First-principles data

We ran r2SCANh+SOC on Cs₂TiBr₅I (I4mm, #107) and found that its calculated lowest direct bandgap is 1.906 eV.
We ran LC-ωPBE on Zn3HgW2O8 (P1) (-1.2% uniaxial strain along [001]) and found that its calculated lowest direct bandgap is 6.383 eV.
When Sr₃Ti₂ZrO₉ (P-3m1, #164) (+2.4% biaxial strain parallel to (0001), zero out-of-plane strain) is calculated with HSE06, the calculated lowest direct bandgap is 3.732 eV.
We ran HSE06 on Ba₃SrTa₂O₉ (P-3m1, #164) (+1% biaxial strain parallel to (0001)) and found that its calculated lowest direct bandgap is 4.925 eV.
We ran HISS on Na₄Ta₃NbO₁₂ (Im-3m, #229) and found that its calculated lowest direct bandgap is 4.270 eV.
When Al₈PAs₅Sb₂ (R3m, #160) (+1% biaxial strain parallel to (11-20), zero out-of-plane strain) is calculated with HSE06, the calculated lowest direct bandgap is 1.379 eV, the strain energy per atom is 2.356 meV atom⁻¹ and the average in-plane stress (σ_xx + σ_yy)/2 (tensile > 0) is 1.676 GPa.
When SbAlF6 (R-3) (on the lattice of IrAlF6) is calculated with HSE06, the calculated lowest direct bandgap is 5.596 eV.
When NaICl₂ (C2/c, #15) (+2% biaxial strain parallel to (001), zero out-of-plane strain) is calculated with HSE06, the calculated lowest direct bandgap is 2.727 eV, the strain energy per atom is 2.091 meV atom⁻¹ and the average in-plane stress (σ_xx + σ_yy)/2 (tensile > 0) is 0.492 GPa.
We ran HSE06 on BaPbZn2O2S2 (P3m1) and found that its calculated lowest direct bandgap is 3.365 eV.
When Cs₂HgS₂ (C2/m, #12) is calculated with MN12-SX, the calculated lowest direct bandgap is 2.459 eV.
When SnPtSe4 (Imma) is calculated with HSE06, the calculated lowest direct bandgap is 1.094 eV.
We ran HSE06+D3 on C₆H₁₇PN₂O₅ (P-1, #2) and found that its calculated lowest direct bandgap is 6.500 eV.
We ran DD-RSH-CAM on Rb₂H₂Se (C2/c, #15) and found that its calculated lowest direct bandgap is 5.495 eV.
When SnO₂ (P6₂22, #180) is calculated with evGW0@r2SCAN, the calculated lowest direct bandgap is 4.932 eV. In the lab, SnO2 (P42/mnm) shows a band gap of 3.5 eV (n-type electrode).
When PbPtO₄ (Cmmm, #65) (at the lattice parameters of SnPtO₄) is calculated with HSE06 (remark: doubtful), the calculated lowest direct bandgap is 0.523 eV.
When Be₂HgZnSe₄ (Cm, #8) is calculated with DD-RSH-CAM, the calculated lowest direct bandgap is 2.452 eV.
We ran GW (G0W0@HSE06) on GaAsSiS (P3m1, #156) and found that its calculated lowest direct bandgap is 2.557 eV.
We ran PBEsol on CdBeSSe (R3m, #160) and found that its calculated lowest direct bandgap is 0.959 eV.
When Ga2Al3NP4 (R3m) is calculated with PBE0-1/3, the calculated lowest direct bandgap is 2.299 eV.
When Ga₂Al₂NP₃(11-20) (R3m, #160) (3.7 Å thick film) is calculated with HSE06, the calculated lowest direct bandgap is 3.127 eV.
When BAl₃P₃As (Pm, #6) is calculated with DD-RSH-CAM, the calculated lowest direct bandgap is 1.449 eV.
When MgHgS2 (Pmn21) (on the lattice of MgHgSe2) is calculated with r2SCAN-L, the calculated lowest direct bandgap is 1.412 eV.
We ran r2SCAN on CsLaSn₂O₆ (P4/mmm, #123) ([001] axis strained uniaxially by -1.5%) and found that its calculated lowest direct bandgap is 2.220 eV.
When HgZnO₂ (R-3m, #166) (-2.4% biaxial strain parallel to (10-10)) is calculated with DD-r2SCANH (remark: doubtful: a label or description may not fit the structure that was computed), the calculated lowest direct bandgap is 3.024 eV.